First-principles data

Within r2SCAN, WRhPdPt [P4mm] is found to have an E_hull of 63 meV atom⁻¹, a cohesive energy per atom of 5.99 eV atom⁻¹, a density of states at the Fermi energy of 0.72 per eV per atom, a band value of the electronic specific heat coefficient of 6.80 mJ/(mol K²), a density of 16.37 g cm⁻³ and a ΔEf with SOC of -0.179 eV atom⁻¹. Within r2SCAN, Sr2Cu3SnGe4 [P-4m2] is found to have an E_hull of 67 meV atom⁻¹, a cohesive energy per atom of 3.73 eV atom⁻¹, a density of states at the Fermi energy of 0.35 per eV per atom, a band value of the electronic specific heat coefficient of 8.3 mJ/(mol K²), a density of 6.46 g cm⁻³ and a ΔEf with SOC of -0.325 eV atom⁻¹. Ca2MgAu2 [P4/mbm] was studied in r2SCAN, where its E_hull equals 39 meV atom⁻¹, its cohesive energy per atom equals 3.26 eV atom⁻¹, its density of states at the Fermi energy equals 0.52 per eV per atom, its band value of the electronic specific heat coefficient equals 6.10 mJ/(mol K²), its density equals 6.76 g cm⁻³ and its ΔEf with SOC equals -0.720 eV atom⁻¹. Zr4In5Al2 [P2/m] was studied in r2SCAN, where its E_hull equals 45 meV atom⁻¹, its cohesive energy per atom equals 4.23 eV atom⁻¹, its density of states at the Fermi energy equals 0.52 per eV per atom, its band value of the electronic specific heat coefficient equals 13.4 mJ/(mol K²) and its density equals 7.08 g cm⁻³. Within r2SCAN, MgAuGa2 [Cmcm] is found to have an E_hull of 20 meV atom⁻¹, a cohesive energy per atom of 3.02 eV atom⁻¹, a density of states at the Fermi energy of 0.28 per eV per atom, a band value of the electronic specific heat coefficient of 2.60 mJ/(mol K²), a density of 8.36 g cm⁻³ and a ΔEf with SOC of -0.335 eV atom⁻¹. CaHfPt2As2 [P63/mmc] was studied in r2SCAN, where its E_hull equals 64 meV atom⁻¹, its cohesive energy per atom equals 5.36 eV atom⁻¹, its density of states at the Fermi energy equals 0.38 per eV per atom, its band value of the electronic specific heat coefficient equals 5.40 mJ/(mol K²), its density equals 10.7 g cm⁻³ and its ΔEf with SOC equals -1.093 eV atom⁻¹. NaCu3MnS4 [P-43m] was studied in r2SCAN, where its E_hull equals 65 meV atom⁻¹, its cohesive energy per atom equals 3.70 eV atom⁻¹, its density of states at the Fermi energy equals 0.36 per eV per atom, its band value of the electronic specific heat coefficient equals 7.65 mJ/(mol K²) and its density equals 3.81 g cm⁻³. Within r2SCAN, Zr3Mn2Ni [P4/mmm] is found to have an E_hull of 109 meV atom⁻¹, a cohesive energy per atom of 4.83 eV atom⁻¹, a density of states at the Fermi energy of 0.61 per eV per atom, a band value of the electronic specific heat coefficient of 8.58 mJ/(mol K²) and a density of 6.80 g cm⁻³. Within r2SCAN, MoNi6Rh [Fmmm] is found to have an E_hull of 88 meV atom⁻¹, a cohesive energy per atom of 4.85 eV atom⁻¹, a density of states at the Fermi energy of 0.90 per eV per atom, a band value of the electronic specific heat coefficient of 16.96 mJ/(mol K²) and a density of 9.98 g cm⁻³. Within r2SCAN, Sr3NiIn3Ge2 [P-62m] is found to have an E_hull of 103 meV atom⁻¹, a cohesive energy per atom of 3.29 eV atom⁻¹, a density of states at the Fermi energy of 0.37 per eV per atom, a band value of the electronic specific heat coefficient of 7.92 mJ/(mol K²) and a density of 5.99 g cm⁻³. Y2Ni2Pt [Immm] was studied in r2SCAN, where its E_hull equals 83 meV atom⁻¹, its cohesive energy per atom equals 5.33 eV atom⁻¹, its density of states at the Fermi energy equals 0.93 per eV per atom, its band value of the electronic specific heat coefficient equals 11.00 mJ/(mol K²), its density equals 8.98 g cm⁻³ and its ΔEf with SOC equals -0.679 eV atom⁻¹. Ta2NbGe6 [C222] was studied in r2SCAN, where its E_hull equals 17 meV atom⁻¹, its cohesive energy per atom equals 5.31 eV atom⁻¹, its density of states at the Fermi energy equals 0.42 per eV per atom, its band value of the electronic specific heat coefficient equals 8.91 mJ/(mol K²), its density equals 10.23 g cm⁻³ and its ΔEf with SOC equals -0.240 eV atom⁻¹. Within r2SCAN, Sr3Zn3Ga2 [Cmcm] is found to have an E_hull of 18 meV atom⁻¹, a cohesive energy per atom of 2.29 eV atom⁻¹, a density of states at the Fermi energy of 0.49 per eV per atom, a band value of the electronic specific heat coefficient of 9.28 mJ/(mol K²) and a density of 4.89 g cm⁻³. Hf2In [I4/mmm] was studied in r2SCAN, where its E_hull equals 0.0 meV atom⁻¹, its cohesive energy per atom equals 5.26 eV atom⁻¹, its density of states at the Fermi energy equals 0.40 per eV per atom, its band value of the electronic specific heat coefficient equals 2.82 mJ/(mol K²), its density equals 11.93 g cm⁻³ and its ΔEf with SOC equals -0.226 eV atom⁻¹. Within r2SCAN, Ca2NbIr3 [P63/mmc] is found to have an E_hull of 0.0 meV atom⁻¹, a cohesive energy per atom of 5.91 eV atom⁻¹, a density of states at the Fermi energy of 0.54 per eV per atom, a band value of the electronic specific heat coefficient of 7.56 mJ/(mol K²), a density of 11.16 g cm⁻³ and a ΔEf with SOC of -0.575 eV atom⁻¹. Within r2SCAN, Mg4ZrNb3N8 [R-3m] is found to have an E_hull of 84 meV atom⁻¹, a cohesive energy per atom of 5.69 eV atom⁻¹, a density of states at the Fermi energy of 0.26 per eV per atom, a band value of the electronic specific heat coefficient of 9.8 mJ/(mol K²) and a density of 5.63 g cm⁻³. Within r2SCAN, HfNiAl5 [P4/mmm] is found to have an E_hull of 27 meV atom⁻¹, a cohesive energy per atom of 4.59 eV atom⁻¹, a density of states at the Fermi energy of 0.33 per eV per atom, a band value of the electronic specific heat coefficient of 5.53 mJ/(mol K²), a density of 5.55 g cm⁻³ and a ΔEf with SOC of -0.454 eV atom⁻¹. Within r2SCAN, MgRh6Ir [Fm-3m] is found to have an E_hull of 0.0 meV atom⁻¹, a cohesive energy per atom of 5.36 eV atom⁻¹, a density of states at the Fermi energy of 0.94 per eV per atom, a band value of the electronic specific heat coefficient of 17.68 mJ/(mol K²), a density of 12.46 g cm⁻³ and a ΔEf with SOC of -0.184 eV atom⁻¹. Ba2ScMg2Bi4 [C2/m] was studied in r2SCAN+rVV10, where its E_hull equals 27 meV atom⁻¹, its cohesive energy per atom equals 3.35 eV atom⁻¹, its density of states at the Fermi energy equals 0.16 per eV per atom, its band value of the electronic specific heat coefficient equals 3.33 mJ/(mol K²), its density equals 6.86 g cm⁻³ and its ΔEf with SOC equals -0.839 eV atom⁻¹. TaRu2Zn [P4/mmm] was studied in r2SCAN, where its E_hull equals 62 meV atom⁻¹, its cohesive energy per atom equals 5.85 eV atom⁻¹, its density of states at the Fermi energy equals 0.58 per eV per atom, its band value of the electronic specific heat coefficient equals 5.52 mJ/(mol K²), its density equals 12.9 g cm⁻³ and its ΔEf with SOC equals -0.349 eV atom⁻¹. ZrNiSb [P-6m2] was studied in r2SCAN, where its E_hull equals 138 meV atom⁻¹, its cohesive energy per atom equals 4.88 eV atom⁻¹, its density of states at the Fermi energy equals 0.75 per eV per atom, its band value of the electronic specific heat coefficient equals 5.28 mJ/(mol K²), its density equals 8.08 g cm⁻³ and its ΔEf with SOC equals -0.587 eV atom⁻¹. ScRu6As4 [P-6m2] was studied in r2SCAN, where its E_hull equals 49 meV atom⁻¹, its cohesive energy per atom equals 5.28 eV atom⁻¹, its density of states at the Fermi energy equals 0.44 per eV per atom, its band value of the electronic specific heat coefficient equals 11.3 mJ/(mol K²) and its density equals 9.55 g cm⁻³. Within r2SCAN+rVV10, Rb2CePaSe4 [P2/m] is found to have an E_hull of 25 meV atom⁻¹, a cohesive energy per atom of 4.73 eV atom⁻¹, a density of states at the Fermi energy of 0.39 per eV per atom, a band value of the electronic specific heat coefficient of 7.36 mJ/(mol K²), a density of 5.54 g cm⁻³ and a ΔEf with SOC of -1.761 eV atom⁻¹. Within r2SCAN, Sc3OsC4 [Immm] is found to have an E_hull of 2 meV atom⁻¹, a cohesive energy per atom of 6.88 eV atom⁻¹, a density of states at the Fermi energy of 0.28 per eV per atom, a band value of the electronic specific heat coefficient of 5.36 mJ/(mol K²), a density of 6.72 g cm⁻³ and a ΔEf with SOC of -0.548 eV atom⁻¹. Ni5GeTe2 [I4/mmm] was studied in r2SCAN+rVV10, where its E_hull equals 0.0 meV atom⁻¹, its cohesive energy per atom equals 4.46 eV atom⁻¹, its density of states at the Fermi energy equals 0.49 per eV per atom, its band value of the electronic specific heat coefficient equals 9.20 mJ/(mol K²), its density equals 8.10 g cm⁻³ and its ΔEf with SOC equals -0.251 eV atom⁻¹. Within r2SCAN, EuPd3 [Pm-3m] is found to have an E_hull of 42 meV atom⁻¹, a density of states at the Fermi energy of 1.51 per eV per atom, a band value of the electronic specific heat coefficient of 14.24 mJ/(mol K²) and a density of 10.92 g cm⁻³. Cu2MnSn [Fm-3m] was studied in r2SCAN, where its E_hull equals 71 meV atom⁻¹, its cohesive energy per atom equals 3.56 eV atom⁻¹, its density of states at the Fermi energy equals 0.25 per eV per atom, its band value of the electronic specific heat coefficient equals 2.40 mJ/(mol K²), its density equals 8.38 g cm⁻³ and its ΔEf with SOC equals 0.007 eV atom⁻¹. Within r2SCAN, ErNiSi3 [Cmmm] is found to have an E_hull of 0.0 meV atom⁻¹, a density of states at the Fermi energy of 0.24 per eV per atom, a band value of the electronic specific heat coefficient of 2.80 mJ/(mol K²) and a density of 6.47 g cm⁻³. Within r2SCAN, CoAg3Al6 [P3m1] is found to have an E_hull of 75 meV atom⁻¹, a cohesive energy per atom of 3.60 eV atom⁻¹, a density of states at the Fermi energy of 0.18 per eV per atom, a band value of the electronic specific heat coefficient of 4.3 mJ/(mol K²) and a density of 5.52 g cm⁻³. Within r2SCAN, Sr3Pt7Al2 [R-3m] is found to have an E_hull of 0.0 meV atom⁻¹, a cohesive energy per atom of 5.40 eV atom⁻¹, a density of states at the Fermi energy of 0.39 per eV per atom, a band value of the electronic specific heat coefficient of 11.2 mJ/(mol K²), a density of 12.11 g cm⁻³ and a ΔEf with SOC of -1.001 eV atom⁻¹. ZrRhGa2 [Cmcm] was studied in r2SCAN, where its E_hull equals 15 meV atom⁻¹, its cohesive energy per atom equals 4.99 eV atom⁻¹, its density of states at the Fermi energy equals 0.43 per eV per atom, its band value of the electronic specific heat coefficient equals 4.04 mJ/(mol K²) and its density equals 8.43 g cm⁻³. Within r2SCAN, Pd2Au [I4/mmm] is found to have an E_hull of 23 meV atom⁻¹, a cohesive energy per atom of 3.93 eV atom⁻¹, a density of states at the Fermi energy of 1.20 per eV per atom, a band value of the electronic specific heat coefficient of 8.49 mJ/(mol K²), a density of 14.39 g cm⁻³ and a ΔEf with SOC of -0.061 eV atom⁻¹.